Simulation summary

r²SCAN+U run on HgZnCoF6 (P-31c) finished: distance between the nearest zinc and fluorine atoms = 2.03 Å, distance between the nearest cobalt and fluorine atoms = 2.04 Å, distance between the nearest mercury and fluorine atoms = 2.32 Å
r²SCAN+U run on Na2CoHfF8 (Cmmm) finished: distance between the nearest cobalt and fluorine atoms = 1.89 Å, distance between the nearest hafnium and fluorine atoms = 1.99 Å, distance between the nearest sodium and fluorine atoms = 2.21 Å
r2SCAN meta-GGA run on DyPtGe2 (Immm) finished: minimum Ge–Ge interatomic distance = 2.38 Å, distance between the nearest platinum and germanium atoms = 2.48 Å, distance between the nearest dysprosium and germanium atoms = 2.99 Å
r²SCAN+rVV10 run on C16H16Cl4N2O6U (P-1) finished: distance between the nearest hydrogen and chlorine atoms = 2.45 Å
r2SCAN meta-GGA run on Ca2Ni3Sn5 (Ibam) finished: distance between the nearest nickel and tin atoms = 2.49 Å, distance between the nearest calcium and tin atoms = 3.09 Å
r2SCAN meta-GGA run on CdHF3 (P2_1/c) finished: distance between the nearest hydrogen and fluorine atoms = 1.02 Å, distance between the nearest cadmium and fluorine atoms = 2.22 Å
r2SCAN meta-GGA run on CaLa3Rh4O12 (Pm) finished: distance between the nearest rhodium and oxygen atoms = 2.00 Å, distance between the nearest calcium and oxygen atoms = 2.31 Å, distance between the nearest lanthanum and oxygen atoms = 2.36 Å
r2SCAN meta-GGA run on V3Zn4 (P6_3/m) finished: minimum V–V interatomic distance = 2.65 Å, distance between the nearest vanadium and zinc atoms = 2.66 Å
r2SCAN meta-GGA run on Mg4Ir2InSi (P-6m2) finished: distance between the nearest iridium and indium atoms = 2.54 Å, distance between the nearest iridium and silicon atoms = 2.54 Å, distance between the nearest magnesium and iridium atoms = 2.81 Å, minimum Mg–Mg interatomic distance = 2.85 Å
r2SCAN meta-GGA run on Ni4Pt3 (I4/mmm) finished: minimum Ni–Ni interatomic distance = 2.43 Å, distance between the nearest nickel and platinum atoms = 2.60 Å
r²SCAN+U run on CdCoPu2O8 (Cmmm) finished: distance between the nearest plutonium and oxygen atoms = 1.90 Å, distance between the nearest cobalt and oxygen atoms = 2.03 Å, distance between the nearest cadmium and oxygen atoms = 2.13 Å
r2SCAN meta-GGA run on MgCrRh2 (Fm-3m) finished: distance between the nearest chromium and rhodium atoms = 2.63 Å, distance between the nearest magnesium and rhodium atoms = 2.63 Å